[DFT-r2SCAN] TaWMo2 (No. 71): unit cell volume = 129.7 Å³, number of atoms in the cell = 8
[DFT-r2SCAN] SrCePd2Sn4 (No. 38): unit cell volume = 409.9 Å³, number of atoms in the cell = 16
[RPBE] ZnCr2Se4 (Fd-3m): unit cell volume = 1231 Å³, number of formula units Z = 8, volume per atom = 21.98 Å³
[r2SCAN+rVV10] Ge4Si3H2Se3Cl6 (No. 14): unit cell volume (Z = 4) = 1818 Å³
[DFT-r2SCAN] CrHfF6 (No. 139): unit cell volume = 275.8 Å³, number of atoms in the cell = 16, volume per atom = 17.24 Å³
[DFT-r2SCAN] CaY3Co2N6 (Cm): unit cell volume = 301.9 Å³, number of formula units Z = 2
[MACE-MPA-0 (machine-learned potential)] YGa3InN5 (No. 44): unit cell volume = 229.0 Å³, number of formula units Z = 2
[DFT-r2SCAN] MgZn6S7 (No. 160): unit cell volume (hexagonal axes) = 839.5 Å³, number of formula units Z = 3, volume per atom = 19.99 Å³
[DFT-r2SCAN] monazite NdPO4: unit cell volume (Z = 4) = 294.7 Å³, volume per atom = 12.28 Å³
[DFT-r2SCAN] Ta3WNi2 (No. 42): unit cell volume = 361.4 Å³, number of formula units Z = 4
[DFT-r2SCAN] Lu3In3SiF22 (No. 148): unit cell volume (hexagonal axes) = 2768 Å³, number of formula units Z = 6
[PET-MAD-S 1.6 (machine-learned potential)] RbCl3 (I4/mmm) (remark: doubtful: it relaxed to a cell whose proportions differ from the given one's by over 8%): unit cell volume = 234.9 Å³, number of atoms in the cell = 8, volume per atom = 29.37 Å³
[rev-vdW-DF2] AsSCl (No. 186): unit cell volume (6 atoms) = 136.1 Å³
[DFT-r2SCAN] zircon-type ScAsO4: unit cell volume = 279.4 Å³, number of formula units Z = 4
[CHGNet 0.3.0 (machine-learned potential)] trirutile-type MgTa2O6: unit cell volume (18 atoms) = 211.4 Å³
[PET-MAD-S 1.6 (machine-learned potential)] Cs2AgAuTe2 (No. 187): unit cell volume (Z = 1) = 222.8 Å³
[MACE-MPA-0 (machine-learned potential)] La3YIn4 (No. 123): unit cell volume (8 atoms) = 239.4 Å³
[DFT-PBEsol] NaWO2 (No. 166): unit cell volume (hexagonal axes, 12 atoms) = 122.8 Å³
[vdW-DF3-opt1] TaNbMo8 (No. 65): unit cell volume (20 atoms) = 316.7 Å³, volume per atom = 15.83 Å³
[DFT-r2SCAN] Pt2LiZn (No. 123): unit cell volume (Z = 1) = 53.23 Å³, volume per atom = 13.31 Å³
[DFT-HSE06] Al5As4Sb (No. 160): unit cell volume (hexagonal axes) = 724.6 Å³, number of atoms in the cell = 30, volume per atom = 24.15 Å³
[PET-OMAD-S (machine-learned potential)] Sn3As4 (No. 215): unit cell volume = 188.7 Å³, number of formula units Z = 1
[DFT-PBEsol] Cs2LiMnH6 (No. 164): unit cell volume = 157.2 Å³, number of formula units Z = 1, volume per atom = 15.72 Å³
[DFT-PBEsol] RbAgPo (No. 129): unit cell volume (6 atoms) = 202.8 Å³
[DFT-HSE06] Ba3GeO (No. 74): unit cell volume (Z = 4) = 620.2 Å³
[DFT-r2SCAN] La3O4I (No. 123): unit cell volume = 168.6 Å³, number of atoms in the cell = 8
[DFT-PBEsol] SrAgSi (No. 187): unit cell volume (Z = 1) = 71.10 Å³, volume per atom = 23.70 Å³
[DFT-PBE] GeTi2O6 (C222): unit cell volume (Z = 2) = 348.5 Å³
[PET-OMAD-S (machine-learned potential)] BaSrCdHg3 (No. 160): unit cell volume (hexagonal axes) = 495.9 Å³, number of atoms in the cell = 18
[DFT-r2SCAN] Y4NiRu2 (No. 166): unit cell volume (hexagonal axes, 21 atoms) = 461.4 Å³, volume per atom = 21.97 Å³
[rev-vdW-DF2] HfTiS4 (No. 164): unit cell volume = 122.6 Å³, number of formula units Z = 1, volume per atom = 20.43 Å³
[DFT-r2SCAN] TlCdRhI6 (P312): unit cell volume (Z = 1) = 356.0 Å³